r²SCAN+rVV10 predicts that RbLiPaSe3 (Cmcm) has an electron density of states mass of 10 m_e, an effective density of conduction states at 300 K of 8.3e+20 per cm³, a distance to the next conduction band of its spin of 0.00 eV, a hole density of states mass of 28 m_e, an effective density of valence states at 300 K of 3.6e+21 per cm³ and a distance to the next valence band of its spin of 0.00 eV. r²SCAN + spin-orbit coupling predicts that holes in ordered CdTe0.5S0.5 (#122) has a Seebeck coefficient at 900 K (doping 1e+18 per cm³) of 667 μV/K, a Seebeck coefficient at 900 K (doping 1e+19 per cm³) of 477 μV/K, a Seebeck coefficient at 900 K (doping 1e+20 per cm³) of 287 μV/K and a Seebeck coefficient at 900 K (doping 1e+21 per cm³) of 127 μV/K. r²SCAN with HSE06 band edges predicts that P on the N site (P_N) in beta-Ge3N4 (Wyckoff position 6h (0.33, 0.3, 0.25), chemical potentials set by the host's decomposition phases) has a formation energy with Fermi level in mid gap of 3.60 eV. DFT-r2SCAN gives Ta3Al2Si4 (C2) (remark: metallic, and in good metals electrons carry most of the heat) an electronic thermal conductivity by Wiedemann Franz at 300 K of 59 W/(m K), a bulk over shear modulus of 1.34, a longitudinal sound speed of 6.38 km/s, a transverse sound speed of 3.90 km/s, a mean sound speed of 4.31 km/s, a Debye temperature of 519 K and a minimum lattice thermal conductivity of 1.3 W/(m K). r²SCAN+rVV10 with HSE06 band edges gives CrO2(101) [P42/mnm] on top of SrAu2O4(110) [I41/a] (remark: this method failed a lab check: a barrier's change between two metals on one substrate) an electron barrier of 1.59 eV and a hole barrier of 1.54 eV. r²SCAN+U gives Fe2P2O7 (P-1) a net moment of 0.00 μB per atom. DFT-r2SCAN predicts that Zn2GaO2N (#36) has a strongest Raman line of 265 cm-1, a strongest Raman line percent of area of 48, a strongest Raman line efficiency of 150 ×10⁻⁹ per cm per sr, a total Raman efficiency of 310 ×10⁻⁹ per cm per sr and a mean electronic permittivity of 4.70. r²SCAN with HSE06 band edges predicts that Co on the Ca site (Co_Ca) in beta-Ca3N2 has a transition level above valence band (+3/+2) of 0.40 eV, a transition level below conduction band (+3/+2) of 1.31 eV, a transition level above valence band (+2/+1) of 0.63 eV, a transition level below conduction band (+2/+1) of 1.09 eV, a transition level above valence band (+1/0) of 1.05 eV and a transition level below conduction band (+1/0) of 0.66 eV. DFT-r2SCAN gives Mg2BN2Br (#15) an isochoric specific heat at 298 K of 0.648 J/(g K). r²SCAN + spin-orbit coupling predicts that KLi3GeO4 (#2) has a valence spin splitting of 0.00 meV, a valence spin splitting coefficient α of 0.00 eV Å, a conduction spin splitting of 0.00 meV and a conduction spin splitting coefficient α of 0.00 eV Å. DFT-HSE06 predicts that Zn3Mn3(AsO4)4 (P21/c) has a sizes of the largest moments within atomic spheres (Mn) of 4.19 μB. r²SCAN+rVV10 gives Pb2ZrTiO6(110) [I4mm] [perovskite (100)] on a NaLuS2(10-14) [R-3m] substrate a shortest distance across of 2.20 Å. N12-SX predicts that V2ZrS4Te2 (#164) (using the Hf2ZrS4Te2 cell parameters) has a calculated band gap of 0.00 eV. DFT-r2SCAN gives BaNbTeO6 (#163) a reflectance (450 nm) of 5 %, a reflectance (550 nm) of 18 %, a reflectance (633 nm) of 24 % and a reflectance (650 nm) of 24 %. r²SCAN+U predicts that NiW3(PO4)6 (#1) has a bulk modulus of 60 GPa. DFT-r2SCAN gives AgCoS2 (#194) an elastic constant (C11) of 164 GPa, an elastic constant (C12) of 50.1 GPa, an elastic constant (C13) of 54.7 GPa, an elastic constant (C33) of 284 GPa and an elastic constant (C44) of 10.5 GPa. DFT-r2SCAN predicts that CoNi5Cu2 (#139) has a field gradient Vzz (Co) of 2.27 ×10²¹ V/m², a field gradient's asymmetry (Co) of 0.00, a quadrupole coupling size (Co) of 23.1 MHz, a highest NQR line (Co) of 4.95 MHz, a field gradient Vzz (Cu) of 0.09 ×10²¹ V/m² and a field gradient's asymmetry (Cu) of 0.00. PET-OMat-S (machine-learned potential) predicts that KNbO2 (#160) has a lowest optical phonon at the zone centre (negative if imaginary) of 115.2 cm⁻¹, a mean lattice thermal conductivity at 300 K of 21.29 W/(m K), a lattice thermal conductivity across the c axis at 300 K of 27.67 W/(m K), a lattice thermal conductivity along the c axis at 300 K of 8.533 W/(m K) and a mean lattice thermal conductivity at 300 K with a single isotope of each element of 21.61 W/(m K). DFT (LDA) predicts that HgZn3S2Se2 (#35) has a volume of 21.6 Å³ per atom. r²SCAN with HSE06 band edges predicts that a Be interstitial (Be_i) in wurtzite BeSe has a transition level above valence band (+2/+1) of 1.62 eV, a transition level below conduction band (+2/+1) of 2.50 eV, a transition level above valence band (+1/0) of 2.42 eV, a transition level below conduction band (+1/0) of 1.70 eV, a transition level above valence band (0/-1) of 3.51 eV and a transition level below conduction band (0/-1) of 0.61 eV. DFT-r2SCAN predicts that Sc2ZrN2(11-20) (#166) (t_film = 9.6 Å) has a surface energy of 2.16 J/m². DFT-r2SCAN gives Hf3H2Te2(0 0 1) (#142) a surface energy of 0.08 J/m². DFT-r2SCAN gives Y4Nb2In3C3 (#15) an electrons per atom (filled shells, Y 4d) of 2.0, an electrons per atom (filled shells, Nb 4d) of 3.9, a band centre from the Fermi level (filled shells, Nb 4d) of -2.55 eV, an electrons per atom (filled shells, In 5s) of 1.2, a band centre from the Fermi level (filled shells, In 5s) of -5.33 eV and an electrons per atom (filled shells, In 5p) of 2.2. DFT-PBEsol gives CaPd2Ag(1 1 4) (#139) a surface energy of 1.00 J/m².